Simulation summary

Ba₂In₃Ge₂ [C2/m, no. 12] | r2SCAN meta-GGA | interband imaginary permittivity ε″ at 0.5 eV: 65 | interband imaginary permittivity ε″ at 0.75 eV: 56 | interband imaginary permittivity ε″ at 1 eV: 44 | interband imaginary permittivity ε″ at 1.25 eV: 36 | interband imaginary permittivity ε″ at 1.5 eV: 29 | interband imaginary permittivity ε″ at 2 eV: 21
Ge₅H₁₀N₂Te₂ [C2/c, no. 15], under 6 GPa pressure | SG4 | computed smallest direct gap: 1.739 eV
half-Heusler YNiBi [F4̄3m, no. 216], biaxially strained by +2% in the (001) plane, cell otherwise fixed | PET-OMat-S+D3(BJ) (machine-learned potential) | lowest Γ-point phonon frequency excluding acoustic modes (imaginary reported as negative): 139.0 cm-1
BaLi₂Se₂ [I4/mmm, no. 139] | r2SCAN meta-GGA | lowest Γ-point phonon frequency excluding acoustic modes (imaginary reported as negative): 67.34 cm-1 | mean κ_lat (T = 300 K): 2.898 W/(m K) | basal-plane (⊥ c) lattice thermal conductivity at T = 300 K: 3.167 W/(m K) | lattice thermal conductivity κL along c at 300 K: 2.359 W/(m K) | lattice thermal conductivity (κxx + κyy + κzz)/3 at 300 K with one isotope per element: 3.050 W/(m K)
Fe₂Ni₂Ir [P4̄m2, no. 115] | r2SCAN meta-GGA (remark: the magnetic order is undecided) | site magnetic moment (max.): 3.19 μ_B | magnetization: 0.85 T | spin polarization ratio at the Fermi energy (absolute value): 4 % | ferromagnetic stabilization energy relative to the lowest competing magnetic order: -4 meV per magnetic atom
Na4Co3PaO8 [C2/m] | r2SCAN+U | effective hole mass parallel to b: 0.70 m_0 | hole eff. mass (a direction): 1.2 m_0
Rb₂Ge₂Se₅ [C2/c, no. 15] | r2SCAN+rVV10 | VB1–VB2 splitting: 0.00 eV
Rb₂CaBr₂I₂ [I4/mmm, no. 139] | rev-vdW-DF2 | second-order elastic constant C44: 1.20 GPa | max. Γ phonon freq. (computed cell): 230.0 cm-1 | ν (Hill average): 0.356 | vL (polycrystal): 2.522 km/s | transverse sound velocity vt of the polycrystalline aggregate: 1.193 km/s | θD^el: 115.2 K
Cu₂MnAl Heusler alloy(111) slab, Mn termination above Cu and, on the other side, Cu termination above Al | r2SCAN meta-GGA | γ_avg: 1.83 J/m² | azimuthally averaged mean surface stress (tensile > 0): 1.3 N/m
Ti2Pt2Pd [P4/mbm], (100) surface, 10.9 Å film | MACE-MPA-0 (machine-learned potential) | surface formation energy: 2.0 J/m²
CoPd₂Ge₄ [C2/m, no. 12] | optPBE-vdW | DOS within ~0.2 eV of EF: 0.399 states/eV per atom
La₈Ag₂Ga [C2/m, no. 12] | r2SCAN meta-GGA | unscreened Drude plasma energy: 2.45 eV | minimum Drude plasma frequency over polarization directions: 2.35 eV | energy of the lowest plasmon mode: 10.95 eV | −ε1/ε2 at 633 nm: 0.53 | fraction of incident sunlight absorbed by an opaque specimen: 33 % | daylight transmission at 10 nm thickness: 23 %